{"formula": "PtSSe", "sg": "P3m1", "xc": "optB88-vdW", "conventional cell volume (Z = 1) [Å³]": 60.81, "volume per atom [Å³]": 20.27}
{"formula": "rhombohedral YZr2Co9", "sg": "R3m, #160", "xc": "DFT-r2SCAN", "conventional cell volume (hexagonal axes) [Å³]": 494.6, "number of formula units Z": 3, "volume per atom [Å³]": 13.74}
{"formula": "TaNbSi4", "sg": "P2", "xc": "DFT-r2SCAN", "unit cell volume [Å³]": 260.7, "number of atoms in the cell": 18, "volume per atom [Å³]": 14.48}
{"formula": "hexagonal NbN (niobium nitride)", "sg": "P6_3mc, #186", "xc": "DFT-r2SCAN", "volume of the unit cell (4 atoms) [Å³]": 52.48, "volume per atom [Å³]": 13.12}
{"formula": "monoclinic Ba8Ga2Sn", "sg": "C2/m, #12", "xc": "DFT-r2SCAN", "unit cell volume [Å³]": 974.4, "number of atoms in the cell": 22}
{"formula": "trigonal Li2SrPbAs2", "sg": "P-3m1, #164", "xc": "DFT-r2SCAN", "unit-cell volume [Å³]": 137.0, "number of formula units Z": 1}
{"formula": "tetragonal YScSe2", "sg": "P4/mmm, #123", "xc": "DFT-HSE06", "unit cell volume (4 atoms) [Å³]": 88.22, "volume per atom [Å³]": 22.05}
{"formula": "Nb2V2GeSi", "sg": "P4mm", "xc": "optB86b-vdW", "unit cell volume [Å³]": 90.43, "number of formula units Z": 1, "volume per atom [Å³]": 15.07}